Simulation summary

Compound; Symmetry; Case; Theory; Remark; Defect's acceptor level, above the valence-band top [eV]; Defect's deepest level, from the nearer band edge [eV]
Cu2 In2 Mg1 S5; C2221; Cu_Mg; a hydrogen-like model (on r2SCAN's band mass); a hydrogen-like estimate; 0.17; 0.17
cuprite (Cu2O); -; As_O; r2SCAN, against HSE06's band edges; -; 1.39; 0.82
Bi3 S1 Te2; P-3m1; Cu_i; a hydrogen-like model (on r2SCAN+rVV10's band mass); a hydrogen-like estimate; 0.00; 0.00
antiperovskite Ca3SnO; Pm-3m; As on O's site; a hydrogen-like model (on r2SCAN's band mass); a hydrogen-like estimate; 0.00; 0.00